TPSS predicts that BiSb (R3m) has a unit cell volume (hexagonal axes, Z = 3) of 201.6 Å³.
PBEsol+D3(BJ) predicts that SrAuZn2Ga (I4mm) has a unit cell volume (Z = 2) of 195.4 Å³.